DFT results

Within r2SCAN, Pu2Pt (space group Pnma, orthorhombic) (remark: One compound that might be among its lowest competing phases, Pu31Pt20 (space group I4/mcm, with 102 atoms in its primitive cell), went uncalculated, so the energy above the hull may be too low) is found to have a formation energy relative to the convex hull of 17 meV per atom. Within r2SCAN, BaRh4Se8 (space group C2/m, monoclinic) is found to have a formation energy relative to the convex hull of 0.0 meV per atom, a cohesion energy of 4.20 eV/atom and a D_calc of 7.11 g/cm3. Within r2SCAN, Li2TeO4 (space group P4122) is found to have a formation energy relative to the convex hull of 0.0 meV per atom, a cohesion energy of 4.08 eV/atom, a D_calc of 4.51 g/cm3 and a formation energy with SOC of -1.670 eV/atom. When Li2TeO4 (P4122) is measured, the density is 4.48 g/cm³ (tetragonal, distorted inverse spinel, measured density). ThPoO (space group P4/nmm, tetragonal) was studied in r2SCAN+rVV10, where its formation energy relative to the convex hull equals 0.0 meV per atom, its cohesion energy equals 6.63 eV/atom, its D_calc equals 10.16 g/cm3 and its formation energy with SOC equals -2.697 eV/atom. Within r2SCAN+U, ferrosilite (ferrous metasilicate) (space group Pbca, orthorhombic) is found to have a formation energy relative to the convex hull of 0.0 meV per atom and a D_calc of 3.97 g/cm3. In experiments on it, the density is 3.998 g/cm³ (ferrosilite, at STP). Within r2SCAN+U, CaCoGeO4 (space group Pnma) is found to have a formation energy relative to the convex hull of 0.0 meV per atom and a D_calc of 4.33 g/cm3. KLiGaI3 (space group P21/m) was studied in r2SCAN+rVV10, where its formation energy relative to the convex hull equals 90 meV per atom, its cohesion energy equals 2.74 eV/atom, its D_calc equals 3.65 g/cm3 and its formation energy with SOC equals -1.066 eV/atom. Within r2SCAN, CaLaGa3OS6 (space group P2_1, monoclinic) is found to have a formation energy relative to the convex hull of 0.0 meV per atom, a cohesion energy of 4.60 eV/atom and a D_calc of 3.76 g/cm3. La4NS3Cl3 (space group P6_3mc, hexagonal) was studied in r2SCAN, where its formation energy relative to the convex hull equals 0.0 meV per atom, its cohesion energy equals 5.59 eV/atom and its D_calc equals 4.71 g/cm3. YAg2InS4 (space group Imma) was studied in r2SCAN, where its formation energy relative to the convex hull equals 61 meV per atom, its cohesion energy equals 4.02 eV/atom and its D_calc equals 5.46 g/cm3. NaCu3TiS4 (space group P-43m, cubic) was studied in r2SCAN, where its formation energy relative to the convex hull equals 0.0 meV per atom, its cohesion energy equals 4.19 eV/atom and its D_calc equals 3.66 g/cm3. NaPdCl4 (space group P2_1/c, monoclinic) was studied in r2SCAN+rVV10, where its formation energy relative to the convex hull equals 39 meV per atom, its cohesion energy equals 2.94 eV/atom and its D_calc equals 3.28 g/cm3.